At the r²SCAN level, Ba2Mg3AlGe4 (space group P-4m2, tetragonal) shows an elastic constant (C11) of 85.3 GPa, an elastic constant (C12) of 33.9 GPa, an elastic constant (C13) of 29.5 GPa, an elastic constant (C33) of 93.1 GPa, an elastic constant (C44) of 35.4 GPa and an elastic constant (C66) of 29.6 GPa.
According to r2SCAN+rVV10, ordered In2.5Ga0.5Cl4 (space group F-43m, cubic) has an energy above hull of 71 meV/atom, a cohesive energy of 2.99 eV/atom and a density of 3.24 g/cm³.
According to r²SCAN, HfOsP (space group P-62m, hexagonal) has a field gradient Vzz (Hf) of -12.9 ×10²¹ V/m², a quadrupole coupling size (Hf) of 1051 MHz and a highest NQR line (Hf) of 219 MHz.
According to r²SCAN, Au2Zn3 (space group Cmcm, orthorhombic) has an elastic constant (C11) of 237 GPa, an elastic constant (C12) of 87.7 GPa, an elastic constant (C13) of 91.6 GPa, an elastic constant (C22) of 158 GPa, an elastic constant (C23) of 110 GPa and an elastic constant (C33) of 162 GPa.
According to rev-vdW-DF2, a Hf6AlAs2(10-10) slab (space group P-62m, hexagonal) (film thickness 18.8 Å) has a density of states within about 0.2 eV of the Fermi level of 0.690 states/eV per atom.
According to HSE06, tin on the phosphorus site (site 1 of 2) in Cu3P2O8 (space group R3, rhombohedral) (1/4 substitution) (remark: not the ground state) has a calculated gap between filled and empty levels of 0.000 eV, a net spin moment of the cell of 5 μB and a largest spin moment on one atom of 0.758 μB.
At the r²SCAN level, La3AgSiSe7 (space group P6_3, hexagonal) shows a bulk over shear modulus of 1.95, a longitudinal sound speed of 4.03 km/s, a transverse sound speed of 2.22 km/s, a mean sound speed of 2.48 km/s, a Debye temperature of 248 K and a minimum lattice thermal conductivity of 0.53 W/(m K).
At the r²SCAN level, Y6SnGe2S3 (space group C2/m, monoclinic) shows an energy of formation of -1.62 eV per atom.
According to r²SCAN, Li5Pd6Ge (space group Cmmm, orthorhombic) has a mean Bader basin volume (Li) of 3.0 Å³, a mean Bader basin volume (Pd) of 21.5 Å³ and a mean Bader basin volume (Ge) of 13.5 Å³.
According to r²SCAN, Ba3Er4O9 (space group R32, rhombohedral) has an electronic permittivity of 3.92, a refractive index of 1.98, a birefringence of 0.032, a reflectance below the gap of 0.108, an electronic polarisability of 31.2 Å³ per formula unit and a highest polar longitudinal frequency of 686 cm-1.
At the r2SCAN+rVV10, against HSE06's band edges level, interstitial H in LaCO (space group C2/m) shows a defect's deepest level, from the nearer band edge of 1.44 eV, a defect's donor level, below the conduction-band bottom of 1.44 eV, a defect's acceptor level, above the valence-band top of 2.98 eV and a formation energy of interstitial H⁺ at the valence-band top of -1.61 eV.
At the r²SCAN level, Cu2Mg3(AsO4)3 (space group C2/c, monoclinic) shows a shear modulus of 50.2 GPa, a Young's modulus of 132 GPa, a Poisson ratio of 0.31, a density of 4.32 g/cm³, a hydrostatic bulk modulus of 116 GPa and a universal anisotropy index of 1.2.